Computed values

| Formula | Space group | Case | Theory | Result |
|---|---|---|---|---|
| Y<sub>3</sub>LiCu<sub>2</sub> | P4/mmm | in the unit cell of Y<sub>3</sub>PdCu<sub>2</sub> | PBEsol | (ρλ)_c 16.89 10⁻¹⁶ Ω m² |
| hcp In | P63/mmc | - | LDA | (ρλ)_c 6.032 10⁻¹⁶ Ω m²; energy relative to the I4/mmm phase 15.22 meV atom⁻¹ |